First-principles data

Calculations on MgTiB4 in P6/mmm with r²SCAN yield a r2SCAN logarithmically averaged phonon energy ħω_log of 60.3 meV, a r2SCAN London penetration depth λ_L in the clean limit of 53 nm, a clean-limit coherence length (r2SCAN) of 2892 nm, a relative width of the superconducting gap distribution on the Fermi surface (r2SCAN functional) of 362 % and a λ⟨ω²⟩ (r2SCAN) of 1520 meV².